Computed values

When Ac2LiRbO4 (Cmcm) is calculated with DFT (r2SCAN), the cell volume is 605.8 Å³, the number of formula units Z is 4 and the volume per atom is 18.93 Å³. When La2Ir4GeSi3 (P-4m2) is calculated with DFT (PBEsol), the cell volume is 175.4 Å³, the number of formula units Z is 1 and the volume per atom is 17.54 Å³. We ran hybrid DFT (HSE06) on Rh12PtCo2 (I4/m) and found that its cell volume (Z = 2) is 407.1 Å³. When ordered Mg0.25Zn0.75O (I-42m) is calculated with DFT (PBEsol), the cell volume (16 atoms) is 189.0 Å³. We ran EAM (force field) on Ni2Co2Fe (P-1) and found that its cell volume is 55.53 Å³ and its number of formula units Z is 1. We ran DFT (PBEsol) on chalcopyrite zinc tin antimonide and found that its cell volume (Z = 4) is 497.2 Å³ and its volume per atom is 31.07 Å³. We ran PET-OMat-S (machine-learned potential) on MoWN2 (P-6m2) and found that its cell volume is 41.09 Å³ and its number of formula units Z is 1. When TlLaSeTe (R3m) is calculated with hybrid DFT (HSE06), the cell volume (hexagonal axes, 12 atoms) is 424.0 Å³. We ran PBE+U on V2MnO5 (Cc) and found that its cell volume is 350.4 Å³ and its number of formula units Z is 4. We ran revPBE+D3(BJ) on rock-salt gallium arsenide (Fm-3m) and found that its cell volume (Z = 4) is 147.9 Å³. We ran DFT (PBEsol) on YBS3 (C2/m) and found that its cell volume is 350.7 Å³ and its number of atoms in the cell is 20. When RuGe (Pm-3m) is calculated with DFT (PBEsol), the cell volume is 27.01 Å³ and the number of atoms in the cell is 2. When Au3CuV2 (Pm) is calculated with PET-OMat-S (machine-learned potential), the cell volume is 93.27 Å³, the number of formula units Z is 1 and the volume per atom is 15.55 Å³. When InRhSm (P-62m) is calculated with DFT (r2SCAN), the cell volume (9 atoms) is 196.1 Å³. We ran SevenNet-l3i5 (machine-learned potential) on Zn3Mg2O5 (Imm2) and found that its cell volume is 246.9 Å³ and its number of formula units Z is 2. When Al5Ca2Si (P4/mmm) is calculated with DFT (PBEsol), the cell volume is 150.0 Å³, the number of formula units Z is 1 and the volume per atom is 18.75 Å³. When VRuSi4 (P4/mmm) is calculated with DFT (PBEsol), the cell volume is 86.55 Å³, the number of atoms in the cell is 6 and the volume per atom is 14.42 Å³. When GeSi3 (R-3) is calculated with PET-OMAD-S (machine-learned potential), the cell volume (hexagonal axes) is 446.3 Å³ and the number of formula units Z is 6. We ran PBE+D3(BJ) on SbTaBi2Br2 (P-6m2) and found that its cell volume is 153.9 Å³ and its number of formula units Z is 1. We ran DFT (PBEsol) on IrLaP (I41md) and found that its cell volume (Z = 4) is 240.8 Å³. When cesium aluminum molybdate (P-3m1) is calculated with SevenNet-l3i5 (machine-learned potential), the cell volume is 234.5 Å³ and the number of atoms in the cell is 12. When OsGaSr2O6 (P4/mmm) is calculated with DFT (r2SCAN), the cell volume (Z = 1) is 120.5 Å³. When YCuPb (P63mc) is calculated with DFT (r2SCAN), the cell volume is 134.4 Å³ and the number of formula units Z is 2. When Ni9Hf2Mg (R-3m) is calculated with DFT (r2SCAN), the cell volume (hexagonal axes, Z = 3) is 445.3 Å³. We ran DFT (PBEsol) on vanadium diphosphide (C2/m) and found that its cell volume (12 atoms) is 159.1 Å³. When titanium orthosilicate (P2) is calculated with SevenNet-l3i5+D3(BJ) (machine-learned potential), the cell volume is 275.3 Å³ and the number of atoms in the cell is 18. When Al5AgNi2Co2 (P2/m) is calculated with SevenNet-l3i5 (machine-learned potential), the cell volume (Z = 1) is 127.7 Å³. We ran rev-vdW-DF2 on Pb3GeSi6 (R3m) and found that its cell volume (hexagonal axes, Z = 3) is 809.6 Å³ and its volume per atom is 26.99 Å³. We ran MACE-MPA-0 (machine-learned potential) on B1 zirconium carbide and found that its cell volume is 105.8 Å³ and its number of formula units Z is 4. We ran DFT (r2SCAN) on sodium tantalate (R3c) and found that its cell volume (hexagonal axes) is 354.9 Å³ and its number of atoms in the cell is 30. We ran optPBE-vdW on Sn4NiPd2 (C2/m) and found that its cell volume is 295.1 Å³, its number of formula units Z is 2 and its volume per atom is 21.08 Å³. We ran DFT (r2SCAN) on Zr2GeO6 (C2/c) and found that its cell volume is 778.3 Å³ and its number of atoms in the cell is 72.